{"compound": "ordered Fe3Ge0.5Si0.5", "space_group": "P4/mmm", "method": "DFT (r2SCAN)", "interband ε2 at 0.5 eV": 23, "interband ε2 at 0.75 eV": 11, "interband ε2 at 1 eV": 9.1, "interband ε2 at 1.25 eV": 15, "interband ε2 at 1.5 eV": 22, "interband ε2 at 2 eV": 19}
{"compound": "B6 Eu1 Ni12", "space_group": "R-3m", "method": "DFT (r2SCAN)", "interband ε2 at 0.5 eV": 89, "interband ε2 at 0.75 eV": 57, "interband ε2 at 1 eV": 43, "interband ε2 at 1.25 eV": 27, "interband ε2 at 1.5 eV": 24, "interband ε2 at 2 eV": 17}
{"compound": "Al3 Ca1 Ge2 La2 Pt1", "space_group": "Amm2", "method": "DFT (r2SCAN)", "interband ε2 at 3 eV": 16, "interband ε2 at 5 eV": 8.0}
{"compound": "Ca3Ag2Zn", "space_group": "Cmmm", "method": "DFT (r2SCAN)", "interband ε2 at 0.5 eV": 22, "interband ε2 at 0.75 eV": 10, "interband ε2 at 1 eV": 5.1, "interband ε2 at 1.25 eV": 2.8, "interband ε2 at 1.5 eV": 2.8, "interband ε2 at 2 eV": 6.3}
{"compound": "Ca2 In1 Ir4 Sn3", "space_group": "P-4m2", "method": "DFT (r2SCAN)", "interband ε2 at 3 eV": 8.4, "interband ε2 at 5 eV": 6.0}
{"compound": "Al2 Cu5 Mg1", "space_group": "I41/amd", "method": "DFT (r2SCAN)", "interband ε2 at 3 eV": 16, "interband ε2 at 5 eV": 5.9}
{"compound": "Ca1 Ni1 P2 Rh1", "space_group": "I4/mmm", "method": "DFT (r2SCAN)", "interband ε2 at 3 eV": 10, "interband ε2 at 5 eV": 7.1}
{"compound": "Ac1 Cu3 F12 Li4", "space_group": "Im-3", "method": "r2SCAN+U", "interband ε2 at 3 eV": 0.02, "interband ε2 at 5 eV": 0.70}
{"compound": "Pt1 Se6 Ta2", "space_group": "C2/m", "method": "r2SCAN+rVV10", "interband ε2 at 3 eV": 9.8, "interband ε2 at 5 eV": 11}
{"compound": "In1 Pd3", "space_group": "Pm-3m", "method": "DFT (r2SCAN)", "interband ε2 at 3 eV": 10, "interband ε2 at 5 eV": 5.3}
{"compound": "LaMgPd4Zn2", "space_group": "R-3m", "method": "DFT (r2SCAN)", "interband ε2 at 3 eV": 9.2, "interband ε2 at 5 eV": 4.6}
{"compound": "Ba2AuTe3", "space_group": "Cmcm", "method": "r2SCAN+rVV10", "interband ε2 at 0.5 eV": 20, "interband ε2 at 0.75 eV": 16, "interband ε2 at 1 eV": 12, "interband ε2 at 1.25 eV": 5.2, "interband ε2 at 1.5 eV": 1.6, "interband ε2 at 2 eV": 1.5}
{"compound": "Co1 Mg2 Zr1", "space_group": "P4mm", "method": "DFT (r2SCAN)", "interband ε2 at 0.5 eV": 48, "interband ε2 at 0.75 eV": 43, "interband ε2 at 1 eV": 26, "interband ε2 at 1.25 eV": 24, "interband ε2 at 1.5 eV": 24, "interband ε2 at 2 eV": 20}
{"compound": "B1 Ir3 Mg1", "space_group": "P-62m", "method": "DFT (r2SCAN)", "interband ε2 at 0.5 eV": 63, "interband ε2 at 0.75 eV": 46, "interband ε2 at 1 eV": 44, "interband ε2 at 1.25 eV": 37, "interband ε2 at 1.5 eV": 29, "interband ε2 at 2 eV": 25}
{"compound": "PtBe12", "space_group": "I4/mmm", "method": "DFT (r2SCAN)", "interband ε2 at 0.5 eV": 26, "interband ε2 at 0.75 eV": 25, "interband ε2 at 1 eV": 22, "interband ε2 at 1.25 eV": 21, "interband ε2 at 1.5 eV": 22, "interband ε2 at 2 eV": 15}
{"compound": "B2 ScZn", "space_group": "Pm-3m", "method": "DFT (r2SCAN)", "interband ε2 at 3 eV": 13, "interband ε2 at 5 eV": 7.8}
{"compound": "Bi1 Pd15 Sc4", "space_group": "P4/mmm", "method": "DFT (r2SCAN)", "interband ε2 at 0.5 eV": 40, "interband ε2 at 0.75 eV": 36, "interband ε2 at 1 eV": 22, "interband ε2 at 1.25 eV": 20, "interband ε2 at 1.5 eV": 20, "interband ε2 at 2 eV": 27}
{"compound": "Al6 In1 Zn12", "space_group": "R-3m", "method": "DFT (r2SCAN)", "interband ε2 at 3 eV": 7.8, "interband ε2 at 5 eV": 1.8}
{"compound": "La2PtAu", "space_group": "Amm2", "method": "DFT (r2SCAN)", "interband ε2 at 3 eV": 11, "interband ε2 at 5 eV": 6.7}
{"compound": "Au1 Hf6 Sn2", "space_group": "P-62m", "method": "DFT (r2SCAN)", "interband ε2 at 0.5 eV": 52, "interband ε2 at 0.75 eV": 26, "interband ε2 at 1 eV": 25, "interband ε2 at 1.25 eV": 20, "interband ε2 at 1.5 eV": 25, "interband ε2 at 2 eV": 22}
{"compound": "Cu1 Ga4 Pt1 Sr2", "space_group": "Amm2", "method": "DFT (r2SCAN)", "interband ε2 at 0.5 eV": 70, "interband ε2 at 0.75 eV": 44, "interband ε2 at 1 eV": 28, "interband ε2 at 1.25 eV": 23, "interband ε2 at 1.5 eV": 21, "interband ε2 at 2 eV": 12}
{"compound": "Ca3 Pd4 Y3", "space_group": "Amm2", "method": "DFT (r2SCAN)", "interband ε2 at 3 eV": 6.9, "interband ε2 at 5 eV": 5.2}
{"compound": "Au1 Ba5 Zn4", "space_group": "P4/mmm", "method": "DFT (r2SCAN)", "interband ε2 at 3 eV": 3.2, "interband ε2 at 5 eV": 3.2}
{"compound": "Pd3 Pt3 Zr2", "space_group": "Pmmm", "method": "DFT (r2SCAN)", "interband ε2 at 3 eV": 25, "interband ε2 at 5 eV": 9.3}